When Mo1 O8 Ta2 [Cmm2] is calculated with MS2, the conventional cell volume (22 atoms) is 304.5 Å³. We ran DFT-r2SCAN on Ac1 S2 Y1 [R$\bar{3}$m] and found that its unit cell volume (hexagonal axes) is 294.7 Å³ and its number of atoms in the cell is 12. We ran CHGNet 0.3.0 (machine-learned potential) on omega-phase Ti and found that its conventional cell volume (3 atoms) is 52.14 Å³. When Ge1 Se4 Sr3 [Pmm2] is calculated with r²SCAN+rVV10, the volume of the unit cell is 232.1 Å³ and the number of formula units Z is 1.